First-principles data

Q: What does r2SCAN with HSE06 band edges give for the fluorine self-interstitial in SrYF5 (space group C2/c) (at the allowed chemical potentials that minimize its formation energy)?
A: The formation energy with Fermi level in mid gap is -0.51 eV.